{"compound": "hexagonal Na3P", "method": "r2SCAN + spin-orbit coupling", "remark": "The undoped crystal's own electrons and holes change the coefficient by 10 μV/K or more up to 10¹⁸ per cm³ at 900 K, and the second set's often at heavier doping and lower temperature too. Those values hang on the gap, and on giving electrons and holes the same relaxation time. r2SCAN usually makes a gap too narrow. HSE06 gives these bands a gap of 1.08 eV", "n_i(600 K) [cm⁻³]": 4.1e+15, "n_i(900 K) [cm⁻³]": 1.9e+17}
{"compound": "Al2Se3 (aluminum selenide)", "space_group": "Cc", "system": "(100) facet", "method": "r2SCAN meta-GGA", "remark": "may be polar", "surface energy per unit area [J/m2]": 0.48}
{"compound": "SO2", "space_group": "Aea2", "method": "r2SCAN+rVV10", "net magnetization [Bohr magnetons per atom]": 0.00}
{"compound": "Hg4CdTe5 (mercury cadmium telluride)", "space_group": "P3m1", "method": "r2SCAN+rVV10", "N(E_F) including spin-orbit coupling [per eV per atom]": 0.00}
{"compound": "Fe5Ni2 intermetallic", "space_group": "I4/mmm", "method": "r2SCAN meta-GGA", "remark": "elastically unstable", "ρ [g/cm^3]": 8.21}
{"compound": "ZnTe(110) (F-43m) covered by Ba2SnO4(001) (I4/mmm)", "method": "r2SCAN+rVV10 with HSE06 band edges", "valence band offset E_v(film) − E_v(substrate) [eV]": -2.45, "conduction band offset E_c(film) − E_c(substrate) [eV]": -0.06}
{"compound": "orthorhombic CsPbBr3", "space_group": "Pnma", "method": "r2SCAN meta-GGA", "remark": "doubtful: it includes the strain energy of another functional's geometry", "formation enthalpy [eV per atom]": -1.62}
{"compound": "Y2W2O7(TeO3)2", "space_group": "P-1", "method": "r2SCAN meta-GGA", "occupation n_4d per Y atom": 1.1, "occupied Y 4d band centre relative to the VBM [eV]": -3.25, "occupation n_5d per W atom": 3.1, "occupied W 5d band centre relative to the VBM [eV]": -4.35, "occupation n_5s per Te atom": 1.4, "occupied Te 5s band centre relative to the VBM [eV]": -7.85}
{"compound": "double perovskite Ba2LuSbO6", "system": "mobile electrons", "method": "HSE06 + spin-orbit coupling", "max. power factor/τ (Seebeck magnitude ≥ 100 μV/K, T = 900 K) [×10¹⁰ W/(m K² s)]": 12}
{"compound": "MoCrN (molybdenum chromium nitride)", "space_group": "P4/nmm", "method": "PBEsol+DMFT", "long-time d-shell moment in the paramagnet (maximum over sites) [μ_B]": 0.171, "largest instantaneous d-shell magnetic moment [μ_B]": 1.919, "quasiparticle mass enhancement": 1.236}
{"compound": "AlBrI2", "space_group": "Cm", "system": "neutral point defect Va_Br, supercell size: 36 atoms", "method": "DFT-LDA", "net μ_spin per cell [μ_B]": 1, "highest spin magnetic moment among all atomic sites [μ_B]": 0.714}
{"compound": "LiUBr4 (lithium uranium bromide)", "space_group": "C2/m", "method": "r2SCAN+rVV10", "minimum lithium–bromine bond distance d_min [angstrom]": 2.80, "minimum uranium–bromine bond distance d_min [angstrom]": 2.85}
{"compound": "Sc(10-10)–1L WSe2 interface", "method": "r2SCAN+rVV10", "remark": "the sheet didn't stay whole", "unrelaxed work of adhesion [J/m2]": 2.35, "contact work function [eV]": 3.68, "VL shift on addition of the two-dimensional layer [eV]": 0.624}
{"compound": "RbHg3F9 (rubidium mercury fluoride)", "space_group": "P6/mmm", "method": "r2SCAN meta-GGA", "Drude plasma frequency [eV]": 2.85, "root-mean-square Fermi velocity [×10⁵ m/s]": 4.43, "figure of merit ρ_0λ [×10⁻¹⁶ Ω m²]": 27.4, "ħω_p,min [eV]": 2.44, "ħω_p (max) [eV]": 3.53, "ρλ product along the best axis [×10⁻¹⁶ Ω m²]": 19.1}
{"compound": "HfZr4Se10 (hafnium zirconium selenide)", "space_group": "P-3m1", "system": "uniaxially strained by +3% along [11-20]", "method": "r2SCAN+rVV10", "mean lateral strain ε_lat [%]": -0.609}
{"compound": "MnPtAuZn intermetallic", "space_group": "P4mm", "method": "r2SCAN + spin-orbit coupling", "magnetocrystalline anisotropy constant [MJ/m³]": -1.88, "magnetocrystalline anisotropy (MCA) [meV per magnetic atom]": -0.71}
{"compound": "ScMn6Si6 (scandium manganese silicide)", "space_group": "P6/mmm", "method": "r2SCAN meta-GGA", "formation enthalpy [eV per atom]": -0.43}
{"compound": "Ti3Ag", "space_group": "Pm-3n", "method": "r2SCAN meta-GGA", "principal EFG component V_zz at the Ti site [×10²¹ V/m²]": 3.54, "asymmetry parameter of the electric field gradient at Ti": 0.12, "Ti quadrupolar coupling constant C_Q (absolute value) [MHz]": 21.1, "max. NQR freq. (Ti) [MHz]": 4.52, "principal EFG component V_zz at the Ag site [×10²¹ V/m²]": 0.42, "asymmetry parameter of the electric field gradient at Ag": 0.00}
{"compound": "KYb(SO4)2", "space_group": "P-1", "method": "r2SCAN meta-GGA", "formation energy relative to the convex hull [meV/atom]": 0.0, "cohesive energy [eV per atom]": 4.78, "ρ [g/cm^3]": 4.29, "formation energy E_f calculated with spin–orbit coupling (SOC) [eV per atom]": -2.166}
{"compound": "ReNiB2", "space_group": "Amm2", "method": "TM", "DOS near E_F (about ±0.2 eV) [states/eV per atom]": 0.323, "⟨v_F⟩ [10⁵ m/s]": 3.771}
{"compound": "BeHg2Zn2Se5", "space_group": "I-4m2", "method": "MACE-MPA-0 (machine-learned potential)", "lowest optical phonon frequency at Γ (imaginary shown as negative) [cm^-1]": 24.30}
{"compound": "Cs3LaSb2O6", "space_group": "P-3m1", "method": "r2SCAN meta-GGA", "mean net atomic charge of Cs from Bader analysis [e]": 0.82, "mean net atomic charge of La from Bader analysis [e]": 2.21, "mean net atomic charge of Sb from Bader analysis [e]": 1.70, "mean net atomic charge of O from Bader analysis [e]": -1.34}
{"compound": "In5Ga2Sn intermetallic", "space_group": "P-1", "method": "r2SCAN meta-GGA", "modulus of rigidity [GPa]": 11.2, "Young's modulus of elasticity [GPa]": 31.0, "Poisson ratio": 0.38, "ρ [g/cm^3]": 6.93, "bulk modulus [GPa]": 43.6, "universal anisotropy": 2.4}
{"compound": "NaGaCr2O8 (sodium gallium chromium oxide)", "space_group": "C2/m", "method": "r2SCAN meta-GGA", "Na root mean square displacement (1D RMSD) at 0 K [angstrom]": 0.072, "Ga root mean square displacement (1D RMSD) at 0 K [angstrom]": 0.040, "Cr root mean square displacement (1D RMSD) at 0 K [angstrom]": 0.040, "O root mean square displacement (1D RMSD) at 0 K [angstrom]": 0.064}
{"compound": "β-Ge3N4", "space_group": "P63/m", "method": "HSE06 hybrid DFT", "computed electronic band gap [eV]": 3.70}
{"compound": "Bi4Se3S3", "space_group": "Pmc21", "method": "HSE06 + spin-orbit coupling", "undoped a-axis Seebeck coefficient at 600 K [μV K⁻¹]": -337, "undoped a-axis Seebeck coefficient at 900 K [μV K⁻¹]": -313, "thermopower S (undoped, b direction, 600 K) [μV K⁻¹]": -146, "thermopower S (undoped, b direction, 900 K) [μV K⁻¹]": -170, "thermoelectric power of the undoped crystal parallel to the c axis at 600 K [μV K⁻¹]": -579, "thermoelectric power of the undoped crystal parallel to the c axis at 900 K [μV K⁻¹]": -417}
{"compound": "GeCu2O4", "space_group": "C2/c", "system": "uniaxially strained by +2.4% along [100]", "method": "DFT-LDA", "net magnetization [Bohr magnetons per atom]": 0.00}
{"compound": "YMgGa6 intermetallic", "space_group": "P4/mmm", "method": "r2SCAN meta-GGA", "remark": "metallic, and in good metals electrons carry most of the heat", "Pugh's ratio B/G": 3.19, "v_l [km/s]": 3.99, "S-wave velocity V_S [km/s]": 1.87, "average sound velocity [km/s]": 2.11, "θ_D [K]": 238, "minimum phonon thermal conductivity [W m⁻¹ K⁻¹]": 0.62}
{"compound": "ScSb(100) (Fm-3m) on top of PaAs(100) (Fm-3m)", "method": "r2SCAN+rVV10", "work of separation [J/m2]": 1.86, "minimum atom–atom distance between film and substrate [angstrom]": 2.78, "work function of the film minus that of the substrate [eV]": 1.03}
{"compound": "Na2CaP2S6·8H2O", "space_group": "C2/c", "method": "r2SCAN+rVV10", "computed electronic band gap [eV]": 3.69}
{"compound": "PdAuCu3 intermetallic", "space_group": "C2/c", "method": "r2SCAN+rVV10", "computed electronic band gap [eV]": 0.00}
{"compound": "Mg4Cu4Sn3Ge", "space_group": "P-43m", "method": "r2SCAN meta-GGA", "minimum plasma energy over polarizations [eV]": 6.57, "ratio of the second-largest to the largest principal plasma energy": 1, "planar-surface α_s [%]": 31, "visible light transmittance of a film 10 nm thick [%]": 73, "plasmonic quality factor −ε_1/ε_2 at 633 nm": 1.49, "633 nm reflectivity [%]": 61}